{"formula": "rhombohedral Sb2Te2S", "sg": "R-3m", "xc": "r2SCAN with spin–orbit coupling", "remark": "The undoped crystal's own electrons and holes change the coefficient by 10 μV/K or more up to 10¹⁸ per cm³ at 300 K, up to 10¹⁹ at 600 K and up to 10¹⁹ at 900 K, and the second set's often at heavier doping and lower temperature too. Those values hang on the gap, and on giving electrons and holes the same relaxation time. r2SCAN usually makes a gap too narrow. HSE06 gives these bands a gap of 0.15 eV", "number density of carriers of each sign without doping at room temperature [cm^-3]": 1.4e+17, "number density of carriers of each sign without doping at 600 K [cm^-3]": 1.4e+18, "number density of carriers of each sign without doping at 900 K [cm^-3]": 6.6e+18}
{"formula": "rhombohedral cesium iodate (CsIO3)", "sg": "R3m", "xc": "r2SCAN meta-GGA", "maximum Pockels coefficient r_max [pm/V]": 4.65, "maximum n³r [pm/V]": 25.8, "largest n³r divided by the dielectric constant along the field [pm/V]": 4.19}